crystal	space group	method	result
NaAsP2O8	#12	r2SCAN	cell volume per atom 11.7 Å³ per atom
AgSn3Se4	I4/mmm	r²SCAN+rVV10	number of electrons in occupied 4d states per Ag atom 9.9; normalized first moment of the occupied Ag 4d projected density of states about EF -3.69 eV; number of electrons in occupied 5s states per Sn atom 1.8; normalized first moment of the occupied Sn 5s projected density of states about EF -6.18 eV; number of electrons in occupied 5p states per Sn atom 1.8; number of electrons in occupied 4p states per Se atom 4.5